{"compound": "CoCuIrTi", "space_group": "F4̄3m, No. 216", "method": "WC", "magnetic moment [μB/formula unit]": 0.46}
{"compound": "La₅Si₂Zn", "space_group": "I4/mcm, No. 140", "method": "r2SCAN meta-GGA", "total magnetic moment [μB per formula unit]": 0.47}
{"compound": "Ba2RuTaO6", "space_group": "P4/mmm", "method": "HSE06 hybrid DFT", "remark": "another spin order may be lower", "net magnetic moment per formula unit [μB]": 1.10}
{"compound": "AsIrSr", "space_group": "P2₁3, No. 198", "method": "DFT (PBE)", "total magnetic moment per formula unit [μB]": 0.00}
{"compound": "ZnGeSe2", "space_group": "P3m1", "method": "r2SCAN+rVV10", "total spin moment [μB per formula unit]": 0.00}
{"compound": "Ca₂CoH₆", "space_group": "Fm3̄m, No. 225", "method": "r2SCAN meta-GGA", "total spin moment per formula unit [μB]": 0.00}
{"compound": "ReO3-type calcium zirconium hexafluoride", "method": "r2SCAN meta-GGA", "magnetic moment [μB/formula unit]": 0.00}
{"compound": "Co₃Ni₂O₈", "space_group": "C2/m, No. 12", "method": "r2SCAN meta-GGA", "remark": "other calculations of this phase find no net moment", "net moment [μB/formula unit]": 5.03}
{"compound": "F₄NbO₂Sc", "space_group": "Amm2, No. 38", "method": "r2SCAN+rVV10", "magnetic moment [μB/formula unit]": 0.00}
{"compound": "BNa₂Pd₃", "space_group": "P6/mmm, No. 191", "method": "DFT-LDA", "net magnetic moment [μB/formula unit]": 0.00}
{"compound": "RhIn3", "space_group": "P42/mnm", "method": "r2SCAN meta-GGA", "net magnetic moment [μB per formula unit]": 0.00}
{"compound": "CaY4Pd2Bi", "space_group": "I4/mcm", "method": "r2SCAN meta-GGA", "total magnetic moment [μB per formula unit]": 0.00}